Calculated properties

When the Si_As-Sn_Ga associate in zinc blende GaAs is calculated with hybrid DFT (HSE06), the binding energy (positive if they attract) (Si_As(-1) + Sn_Ga(+1) → Si_As–Sn_Ga(0)) is 0.54 eV. When the B_Si-V_Si associate in zinc blende Si₀.₅Ge₀.₅ (an ordered alloy) is calculated with hybrid DFT (HSE06) (remark: B_Si–v_Si(+1) can rearrange into a lower defect; B_Si–v_Si can rearrange into a lower defect; B_Si(-1) can rearrange into a lower defect), the binding energy (positive if they attract) (Fermi level at the valence band's top) is 0.60 eV. When the V_O-V_O associate in rutile GeO₂ [P4₂/mnm, No. 136] is calculated with hybrid DFT (HSE06), the binding energy (positive if they attract) (Fermi level at mid-gap) is 0.40 eV, the binding energy (positive if they attract) (Fermi level at the conduction band's bottom) is 1.19 eV and the binding energy (positive if they attract) (between neutral defects) is 1.19 eV. We ran hybrid DFT (HSE06) on the N_O-Fᵢ associate in monoclinic HfO₂ [P2₁/c, No. 14] (remark: N_O–F_i(+4) can rearrange into a lower defect; the host may rearrange around N_O–F_i(+4); N_O–F_i can rearrange into a lower defect; the host may rearrange around F_i(0); F_i can rearrange into a lower defect) and found that its binding energy (positive if they attract) (N_O(+4) + F_i(0) → N_O–F_i(+4)) is 2.06 eV. When the Si_Hf-Si_Hf associate in hafnon (HfSiO₄) is calculated with PBE0 (remark: the host may rearrange around Si_Hf(+2)), the binding energy (positive if they attract) (Si_Hf(+1) + Si_Hf(+2) → Si_Hf–Si_Hf(+3)) is 1.67 eV. We ran PBE0 on the F_O-V_O associate in monoclinic Ga₂O₃ and found that its binding energy (positive if they attract) (F_O(+1) + v_O(+2) → F_O–v_O(+3)) is -0.70 eV and its binding energy (positive if they attract) (F_O(+1) + v_O(0) → F_O–v_O(+1)) is 0.33 eV. When Ge on Ga's site next to Mg on Ga's site in wurtzite GaN [P63mc] is calculated with hybrid DFT (HSE06), the binding energy (positive if they attract) (Fermi level at the valence band's top) is 0.39 eV, the binding energy (positive if they attract) (Fermi level at mid-gap) is 0.52 eV, the binding energy (positive if they attract) (Fermi level at the conduction band's bottom) is 0.52 eV and the binding energy (positive if they attract) (between neutral defects) is 3.58 eV. We ran hybrid DFT (HSE06) on Ca on Y's site next to a vacancy of O in cubic Y2O3 [Ia-3] (remark: the host may rearrange around Ca_Y(+1)) and found that its binding energy (positive if they attract) (Fermi level at the host's own trapped hole's level) is 0.23 eV.